According to r²SCAN+U+rVV10, CrO(PO4) (space group P-1) has an average QTAIM atomic volume of Cr of 7.0 Å^3, an average QTAIM atomic volume of P of 2.8 Å^3 and an average QTAIM atomic volume of O of 15.1 Å^3. According to r²SCAN, MgNi3Si2 (space group P63/mmc) has an average QTAIM atomic volume of Mg of 5.3 Å^3, an average QTAIM atomic volume of Ni of 13.8 Å^3 and an average QTAIM atomic volume of Si of 13.3 Å^3.